Computed values

compound & space group & method & result \\
\hline
Co3NiSi8 & Cmmm & PW91 & volume of the unit cell 314.1 Å³; number of formula units Z 2 \\
Sc$_{2}$C (discandium carbide) & No. 164 & DFT-PBE & volume of the unit cell (3 atoms) 54.24 Å³; volume per atom 18.08 Å³ \\